Simulation summary

ScHf2B2 (P4/mbm, no. 127) by r²SCAN -> net moment per formula unit 0.00 μB
C26H36CoN2O14 (P-1) by r²SCAN+rVV10 -> total magnetic moment 3.00 μB per formula unit
InBr (P4mm) by r²SCAN -> total magnetic moment 0.00 μB/formula unit
CoNiAuCuN (Pmmm) by TASK (remark: another spin order may be lower) -> net moment per formula unit 1.92 μB
Sc7Mg5 (Cm) by r²SCAN -> net moment m per formula unit 0.00 Bohr magnetons
Ga8Si48Te7 (R3m, no. 160) by r²SCAN+D4 -> net moment per formula unit 0.00 μB
Rb2PrInCl6 (P21/c, no. 14) by r²SCAN+rVV10 (remark: 4f moments left out) -> magnetic moment 0.00 μB per formula unit
Mg2BeAsN (P4/mmm, no. 123) by r²SCAN -> magnetic moment 0.00 μB per formula unit
Y5Co4Cu (P4/mmm, no. 123) by GGA-PBEsol (remark: another spin order may be lower) -> magnetic moment per formula unit 1.19 μB
Co3Al2Si3O12 garnet by r²SCAN+U+rVV10 -> total magnetic moment per formula unit 0.00 μB
FeCoIn (I4mm, no. 107) by GGA-PBEsol (remark: another spin order may be lower) -> magnetic moment 3.95 μB/formula unit
MgMn2S4 (I41/amd, no. 141) by r²SCAN -> total magnetic moment 0.00 μB per formula unit
Ni3PtAg5 (Imm2, no. 44) by GGA-PBEsol (remark: another spin order may be lower) -> net moment 1.19 μB/formula unit
TlBO3 (C2/c) by r²SCAN+rVV10 -> net moment m per formula unit 0.00 Bohr magnetons
Cu17Ag23 (P1, no. 1) by r²SCAN -> total magnetic moment per formula unit 0.00 μB
NaMnInF6 (P42nm, no. 102) by r²SCAN+U -> total magnetic moment 0.00 μB per formula unit